* LaMnPdSi2 [I-4m2]: r2SCAN electric field gradient (EFG) Vzz at silicon nuclei -2.38 ×10²¹ V/m², EFG asymmetry (Si) 0.91